First-principles data

[r2SCAN+rVV10] C12H10Cl2N2O6 [P-1, #2]: number of electrons in occupied 2p states per C atom = 2.4, occupied C 2p band center relative to the valence band maximum = -5.31 eV, number of electrons in occupied 1s states per H atom = 0.6, occupied H 1s band center relative to the valence band maximum = -6.03 eV, number of electrons in occupied 2p states per O atom = 4.7, occupied O 2p band center relative to the valence band maximum = -3.39 eV
[r2SCAN] Nb14WFe [P4/mmm]: number of electrons in occupied 4d states per Nb atom = 4.3, centroid of the occupied Nb 4d PDOS (EF = 0) = -1.75 eV, number of electrons in occupied 5d states per W atom = 4.9, centroid of the occupied W 5d PDOS (EF = 0) = -1.98 eV, number of electrons in occupied 3d states per Fe atom = 6.7, centroid of the occupied Fe 3d PDOS (EF = 0) = -2.18 eV
[r2SCAN] Ba2PdCmO6 [Fm-3m]: Cm 5f orbital occupancy per atom = 6.9, mean energy of the occupied curium 5f states measured from EF = -1.84 eV, number of electrons in occupied 2p states per O atom = 4.9, centroid of the occupied O 2p PDOS (EF = 0) = -2.50 eV
[r2SCAN+rVV10] NaOH [P21/m, #11]: number of electrons in occupied 2p states per O atom = 5.2, occupied O 2p band center relative to the valence band maximum = -1.66 eV, number of electrons in occupied 1s states per H atom = 0.3, occupied H 1s band center relative to the valence band maximum = -4.66 eV